DFT results

crystal, space group, method, result
Nb1 Se4 Te2 W2, "P3m1, no. 156", r²SCAN+rVV10, volume of the conventional unit cell 209.9 Å³; number of formula units Z 1
Hf3 S8 V1, "R-3m, no. 166", r²SCAN+D3(BJ), "volume of the conventional unit cell (hexagonal axes, 36 atoms) 783.3 Å³"
Gd1 Ir1 Rh1 Si2, "P4/nmm, no. 129", r²SCAN, volume of the conventional unit cell 165.0 Å³; number of formula units Z 2
As2 Fe1 Rh1, "Pmn21, no. 31", r²SCAN, volume of the conventional unit cell (8 atoms) 115.0 Å³
B2 AuMg, -, r²SCAN, volume of the conventional unit cell (2 atoms) 34.85 Å³
Ni1 Ta2, "Fmmm, no. 69", r²SCAN, volume of the conventional unit cell 184.8 Å³; number of formula units Z 4; volume per atom 15.40 Å³
TiSOCl6, P-1, rev-vdW-DF2, volume of the conventional unit cell (Z = 2) 436.2 Å³; volume per atom 24.23 Å³
Ba2 F12 Hf1 Zr1, "C222, no. 21", PET-MAD-S 1.6 (machine-learned potential), volume of the conventional unit cell 476.6 Å³; number of formula units Z 2; volume per atom 14.89 Å³
Ag1 Ca1 Ga1 La1, "F-43m, no. 216", OFR2, volume of the conventional unit cell (16 atoms) 403.1 Å³; volume per atom 25.19 Å³
molybdenum disulfide (MoS2), "R-3m, no. 166", r²SCAN+D3(BJ), "volume of the conventional unit cell (hexagonal axes, 9 atoms) 159.4 Å³"
Ba1 Mg1 Pb1, "P4/nmm, no. 129", N12, volume of the conventional unit cell 203.6 Å³; number of formula units Z 2; volume per atom 33.94 Å³
Bi1 O6 Pa1 Rb2, "Fm-3m, no. 225", r²SCAN, volume of the conventional unit cell 633.2 Å³; number of formula units Z 4
Ag4S5O, C2, GGA-PBEsol, volume of the conventional unit cell (20 atoms) 368.8 Å³
Bi5 In1 Ti3, "P6/mmm, no. 191", r²SCAN, volume of the conventional unit cell 258.6 Å³; number of formula units Z 1
ZrRuCoSi2, I-4m2, r²SCAN, volume of the conventional unit cell (10 atoms) 144.6 Å³
lanthanum metaphosphate (LaP3O9), "C2221, no. 20", r²SCAN, volume of the conventional unit cell 729.0 Å³; number of formula units Z 4; volume per atom 14.02 Å³